Task: estimate the r2SCAN result for Sc3Sb2O2 (space group C2/m).
Answer: Sc-3d N(E_F) per eV per Sc atom 0.15, Sb-5s N(E_F) per eV per Sb atom 0.007, Sb-5p N(E_F) per eV per Sb atom 0.24 and O-2p N(E_F) per eV per O atom 0.010

Q: What does r2SCAN give for La3Co2Ge4 (space group C2/m)?
A: The La-5d N(E_F) per eV per La atom is 0.58, the La-4f N(E_F) per eV per La atom is 0.081, the Co-3d N(E_F) per eV per Co atom is 0.75, the Ge-4s N(E_F) per eV per Ge atom is 0.022 and the Ge-4p N(E_F) per eV per Ge atom is 0.22.

Task: estimate the r2SCAN result for YRhAs (space group P-62m).
Answer: Y-4d N(E_F) per eV per Y atom 0.55, Rh-4d N(E_F) per eV per Rh atom 0.95, As-4s N(E_F) per eV per As atom 0.038 and As-4p N(E_F) per eV per As atom 0.30

Q: What does r2SCAN give for CaRuSn4 (space group I4/mcm)?
A: The Ca-3d N(E_F) per eV per Ca atom is 0.19, the Ru-4d N(E_F) per eV per Ru atom is 0.67, the Sn-5s N(E_F) per eV per Sn atom is 0.043 and the Sn-5p N(E_F) per eV per Sn atom is 0.18.

Q: What does r2SCAN give for LaAgAuAl2 (space group I-4m2)?
A: The La-5d N(E_F) per eV per La atom is 1.03, the La-4f N(E_F) per eV per La atom is 0.081, the Ag-4d N(E_F) per eV per Ag atom is 0.080, the Au-5d N(E_F) per eV per Au atom is 0.12 and the Al-3p N(E_F) per eV per Al atom is 0.51.

Q: What does r2SCAN give for CrAu8Ga2 (space group C2/m)?
A: The Cr-3d N(E_F) per eV per Cr atom is 0.55, the Au-5d N(E_F) per eV per Au atom is 0.076, the Ga-4s N(E_F) per eV per Ga atom is 0.13 and the Ga-4p N(E_F) per eV per Ga atom is 0.30.

Q: What does r2SCAN give for RhAs2 (space group Pnnm)?
A: The Rh-4d N(E_F) per eV per Rh atom is 0.33, the As-4s N(E_F) per eV per As atom is 0.017 and the As-4p N(E_F) per eV per As atom is 0.23.

Task: estimate the r2SCAN result for Sr2Au3AlSn4 (space group P-4m2).
Answer: Sr-4d N(E_F) per eV per Sr atom 0.19, Au-5d N(E_F) per eV per Au atom 0.080, Al-3p N(E_F) per eV per Al atom 0.087, Sn-5s N(E_F) per eV per Sn atom 0.048 and Sn-5p N(E_F) per eV per Sn atom 0.31

Task: estimate the r2SCAN result for LaScMgIn (space group F-43m).
Answer: La-5d N(E_F) per eV per La atom 0.98, La-4f N(E_F) per eV per La atom 0.11, Sc-3d N(E_F) per eV per Sc atom 1.47, In-5s N(E_F) per eV per In atom 0.019 and In-5p N(E_F) per eV per In atom 0.098

Q: What does r2SCAN give for BaLaMg4Pt2 (space group Amm2)?
A: The Ba-5d N(E_F) per eV per Ba atom is 0.85, the La-5d N(E_F) per eV per La atom is 1.18, the La-4f N(E_F) per eV per La atom is 0.15 and the Pt-5d N(E_F) per eV per Pt atom is 0.15.

Task: estimate the r2SCAN result for Ba6PdAg2N (space group P21/c).
Answer: Ba-5d N(E_F) per eV per Ba atom 0.76, Pd-4d N(E_F) per eV per Pd atom 0.055, Ag-4d N(E_F) per eV per Ag atom 0.021 and N-2p N(E_F) per eV per N atom 0.19

Task: estimate the r2SCAN result for La3Mg4Ge4 (space group Immm).
Answer: La-5d N(E_F) per eV per La atom 0.97, La-4f N(E_F) per eV per La atom 0.072, Ge-4s N(E_F) per eV per Ge atom 0.010 and Ge-4p N(E_F) per eV per Ge atom 0.13

Task: estimate the r2SCAN result for ZrCuIn (space group F-43m).
Answer: Zr-4d N(E_F) per eV per Zr atom 0.087, Cu-3d N(E_F) per eV per Cu atom 0.004, In-5s N(E_F) per eV per In atom 0.00 and In-5p N(E_F) per eV per In atom 0.016

Task: estimate the r2SCAN result for Zr6Ga3C2N (space group C2/m).
Answer: Zr-4d N(E_F) per eV per Zr atom 0.34, Ga-4s N(E_F) per eV per Ga atom 0.013, Ga-4p N(E_F) per eV per Ga atom 0.13, C-2p N(E_F) per eV per C atom 0.039 and N-2p N(E_F) per eV per N atom 0.022

Q: What does r2SCAN give for LaScAg2 (space group P4/mmm)?
A: The La-5d N(E_F) per eV per La atom is 1.31, the La-4f N(E_F) per eV per La atom is 0.13, the Sc-3d N(E_F) per eV per Sc atom is 0.89 and the Ag-4d N(E_F) per eV per Ag atom is 0.060.

Q: What does r2SCAN give for RbKAl2Sn2 (space group P4mm)?
A: The Al-3p N(E_F) per eV per Al atom is 0.087, the Sn-5s N(E_F) per eV per Sn atom is 0.009 and the Sn-5p N(E_F) per eV per Sn atom is 0.35.

Q: What does r2SCAN give for Ti6CrRu5 (space group Immm)?
A: The Ti-3d N(E_F) per eV per Ti atom is 0.50, the Cr-3d N(E_F) per eV per Cr atom is 1.70 and the Ru-4d N(E_F) per eV per Ru atom is 0.20.

Q: What does r2SCAN give for Rh6CuGa5 (space group Cmmm)?
A: The Rh-4d N(E_F) per eV per Rh atom is 0.35, the Cu-3d N(E_F) per eV per Cu atom is 0.19, the Ga-4s N(E_F) per eV per Ga atom is 0.011 and the Ga-4p N(E_F) per eV per Ga atom is 0.084.

Task: estimate the r2SCAN result for BaMg2InSi (space group I4mm).
Answer: Ba-5d N(E_F) per eV per Ba atom 0.38, In-5s N(E_F) per eV per In atom 0.016, In-5p N(E_F) per eV per In atom 0.67 and Si-3p N(E_F) per eV per Si atom 0.17

Q: What does r2SCAN give for La3AuAl3 (space group C2/m)?
A: The La-5d N(E_F) per eV per La atom is 0.81, the La-4f N(E_F) per eV per La atom is 0.082, the Au-5d N(E_F) per eV per Au atom is 0.098 and the Al-3p N(E_F) per eV per Al atom is 0.54.

Q: What does r2SCAN+rVV10 give for GeIrS3 (space group P21/m)?
A: The Ge-4s N(E_F) per eV per Ge atom is 0.15, the Ge-4p N(E_F) per eV per Ge atom is 0.16, the Ir-5d N(E_F) per eV per Ir atom is 0.27 and the S-3p N(E_F) per eV per S atom is 0.19.

Task: estimate the r2SCAN result for La4Pt3 (space group R-3c).
Answer: La-5d N(E_F) per eV per La atom 1.02, La-4f N(E_F) per eV per La atom 0.11 and Pt-5d N(E_F) per eV per Pt atom 0.097

Q: What does r2SCAN give for Ag3AuZn3 (space group Cmmm)?
A: The Ag-4d N(E_F) per eV per Ag atom is 0.035, the Au-5d N(E_F) per eV per Au atom is 0.054 and the Zn-3d N(E_F) per eV per Zn atom is 0.005.

Q: What does r2SCAN give for PrNiGe3 (space group Cmmm)?
A: The Pr-5d N(E_F) per eV per Pr atom is 0.43, the Ni-3d N(E_F) per eV per Ni atom is 0.34, the Ge-4s N(E_F) per eV per Ge atom is 0.019 and the Ge-4p N(E_F) per eV per Ge atom is 0.16.